formula & space group & theory & remark & result \\
\hline
TiNbN2 & R-3m & r²SCAN & - & conventional cell volume (hexagonal axes) 121.2 Å³; number of atoms in the cell 12 \\
lanthanum manganese aluminum oxide (LaMnAl$_{11}$O$_{19}$) & P6$_{3}$mc & r2SCAN+U & - & unit cell volume (64 atoms) 603.5 Å³; volume per atom 9.430 Å³ \\
thallium titanium tantalum oxide (TlTiTaO$_{5}$) & Pnma & HSE & - & volume of the conventional unit cell 468.8 Å³; number of atoms in the cell 32; volume per atom 14.65 Å³ \\
TeSe$_{2}$ & R$\bar{3}$m & DFT-LDA & - & volume of the unit cell (hexagonal axes) 233.2 Å³; number of formula units Z 3 \\
Ta$_{4}$W$_{3}$ intermetallic & Cm & r²SCAN & - & volume of the unit cell 238.0 Å³; number of atoms in the cell 14 \\
LiSrCuF6 & P312 & r²SCAN & - & volume of the unit cell (Z = 1) 117.9 Å³ \\
SnSi$_{2}$P$_{3}$ & P1 & rVV10 & doubtful: it relaxed to a cell whose proportions differ from the given one's by over 8% & cell volume V (12 atoms) 277.5 Å³; volume per atom 23.13 Å³ \\
SrAg2S2 & I41/amd & PET-OMat-S (machine-learned potential) & - & volume of the conventional unit cell 489.9 Å³; number of formula units Z 4 \\
sodium lithium manganese oxide (NaLiMn$_{3}$O$_{6}$) & C2 & SevenNet-0+D3(BJ) (machine-learned potential) & - & cell volume V (22 atoms) 241.3 Å³ \\
In$_{7}$GaSe$_{5}$S$_{3}$ & P3m1 & r2SCAN+D3(BJ) & - & unit cell volume 444.5 Å³; number of atoms in the cell 16 \\
SiNF & Pmn2$_{1}$ & r2SCAN+rVV10 & - & cell volume 67.20 Å³; number of atoms in the cell 6; volume per atom 11.20 Å³ \\
cubic magnesium germanide & - & revTPSS & - & volume of the unit cell 259.9 Å³; number of formula units Z 4 \\
radium molybdenum oxide (Ra$_{3}$MoO$_{6}$) & Fm$\bar{3}$m & r²SCAN & - & conventional cell volume 731.6 Å³; number of atoms in the cell 40; volume per atom 18.29 Å³ \\
Ta$_{3}$W intermetallic & P4/mmm & r²SCAN & - & unit cell volume (Z = 2) 139.2 Å³ \\
Y6SbO12 & R-3 & r²SCAN & - & unit-cell volume (hexagonal axes, 57 atoms) 773.5 Å³; volume per atom 13.57 Å³ \\
LaCr3 & I4/mmm & r²SCAN & - & volume of the conventional unit cell (96 atoms) 1947 Å³ \\